Calculated properties

1. Sr$_{2}$Pd$_{6}$SnAs [R-3m]: r²SCAN states at the Fermi level per eV per atom of its element (Sr 4d) 0.28, states at the Fermi level per eV per atom of its element (Pd 4d) 0.25, states at the Fermi level per eV per atom of its element (Sn 5s) 0.026, states at the Fermi level per eV per atom of its element (Sn 5p) 0.90, states at the Fermi level per eV per atom of its element (As 4s) 0.076, states at the Fermi level per eV per atom of its element (As 4p) 0.23
2. La3NiAl3Si2 [P-62m]: r²SCAN states at the Fermi level per eV per atom of its element (La 5d) 0.57, states at the Fermi level per eV per atom of its element (La 4f) 0.063, states at the Fermi level per eV per atom of its element (Ni 3d) 0.68, states at the Fermi level per eV per atom of its element (Al 3p) 0.26, states at the Fermi level per eV per atom of its element (Si 3p) 0.19
3. Ca$_{2}$Rh$_{2}$Ge [C2/c]: r²SCAN states at the Fermi level per eV per atom of its element (Ca 3d) 0.17, states at the Fermi level per eV per atom of its element (Rh 4d) 0.43, states at the Fermi level per eV per atom of its element (Ge 4s) 0.043, states at the Fermi level per eV per atom of its element (Ge 4p) 0.52
4. Cu$_{2}$AuSi [Pnma]: r²SCAN states at the Fermi level per eV per atom of its element (Cu 3d) 0.16, states at the Fermi level per eV per atom of its element (Au 5d) 0.13, states at the Fermi level per eV per atom of its element (Si 3p) 0.61